Simulation summary

ε-Cu3Sn in Cmcm was studied in r²SCAN, where its volume of the conventional unit cell equals 1123 Å³ and its number of formula units Z equals 20.
Fe$_3$(HPO$_4$)$_4$·4H$_2$O in P2$_1$/c was studied in r2SCAN+U, where its volume of the conventional unit cell (78 atoms) equals 734.8 Å³.